DFT results

compound, symmetry, method, result
Ta3O7F, P2/m, r2SCAN+rVV10, unit cell volume (44 atoms) 585.6 Å³
Sn3TiO8, R-3, DFT-PBEsol, cell volume V (hexagonal axes) 386.6 Å³; number of formula units Z 3; volume per atom 10.74 Å³
Ti2CsOTe2, P4/mmm, r2SCAN+rVV10, conventional cell volume 150.9 Å³; number of atoms in the cell 6
V3Te, Pm-3n, DFT-r2SCAN, unit cell volume (Z = 2) 116.4 Å³